{"compound": "In5 La1 Rh1", "space_group": "P4/mmm, tetragonal", "method": "PBE", "unit-cell volume [Å³]": 173.3, "number of formula units Z": 1}
{"compound": "Ba2 H2 Te1", "space_group": "I4/mmm, tetragonal", "method": "r²SCAN", "unit-cell volume (10 atoms) [Å³]": 269.6}
{"compound": "cooperite (PtS)", "method": "r2SCAN+rVV10", "unit-cell volume (4 atoms) [Å³]": 73.80, "volume per atom [Å³]": 18.45}
{"compound": "Ge1 Hf1", "space_group": "Pnma, orthorhombic", "method": "PBEsol", "unit-cell volume (Z = 4) [Å³]": 142.5}
{"compound": "LaMn2Ni3", "space_group": "P6/mmm", "method": "r²SCAN", "unit-cell volume (Z = 1) [Å³]": 93.78, "volume per atom [Å³]": 15.63}
{"compound": "K2 Nb1 S6 Ta1", "space_group": "Pm, monoclinic", "method": "PBEsol", "unit-cell volume [Å³]": 227.4, "number of formula units Z": 1, "volume per atom [Å³]": 22.74}
{"compound": "Al1 Li7 Si2", "space_group": "R-3m, rhombohedral", "method": "PBE", "unit-cell volume (hexagonal axes) [Å³]": 438.9, "number of formula units Z": 3, "volume per atom [Å³]": 14.63}
{"compound": "Ag1 Ge1 Sc1", "space_group": "P-6m2, hexagonal", "method": "PET-OMAD-S (machine-learned potential)", "unit-cell volume [Å³]": 108.4, "number of formula units Z": 2}
{"compound": "Al2 Mg1 Si2", "space_group": "P-3m1, trigonal", "method": "AM05", "unit-cell volume [Å³]": 94.14, "number of atoms in the cell": 5, "volume per atom [Å³]": 18.83}
{"compound": "Ba1 Mn10 O17 Sr2", "space_group": "R-3m, rhombohedral", "method": "PBE+U", "unit-cell volume (hexagonal axes) [Å³]": 1174, "number of formula units Z": 3}
{"compound": "Pt2 Zr13", "space_group": "P-1, triclinic", "method": "r²SCAN", "unit-cell volume (15 atoms) [Å³]": 331.2}
{"compound": "zircon-type YVO4", "method": "PET-OMat-S (machine-learned potential)", "unit-cell volume [Å³]": 330.0, "number of formula units Z": 4}
{"compound": "Cs1 S2 Yb1", "space_group": "R-3m, rhombohedral", "method": "HSE06", "unit-cell volume (hexagonal axes, Z = 3) [Å³]": 334.7}
{"compound": "BaPt2Cu2", "space_group": "I4/mmm", "method": "HSE12", "unit-cell volume [Å³]": 201.2, "number of atoms in the cell": 10}
{"compound": "TiNb2WC4", "space_group": "R3m", "method": "HSE06", "unit-cell volume (hexagonal axes) [Å³]": 253.2, "number of atoms in the cell": 24}
{"compound": "Ba1 O3 Th1", "space_group": "Imma, orthorhombic", "method": "HSE06", "unit-cell volume [Å³]": 364.0, "number of formula units Z": 4}